BaZnSb2 (I4/mmm)
functional: r2SCAN
bulk modulus B: 41 GPa

Al8CuZr2 (P4/mmm, tetragonal)
functional: r2SCAN
dNN(Cu–Al): 2.47 Å
smallest aluminum–aluminum separation d_min: 2.75 Å
dNN(Zr–Al): 2.85 Å